We ran r2SCAN on the ScCu4Al (100) surface (F-43m, cubic) (remark: on the Sc side of (100), C next to Sc, H to Cu and Sc) and found that its r2SCAN dissociative adsorption energy of CH4 (adjacent fragments) is -0.35 eV.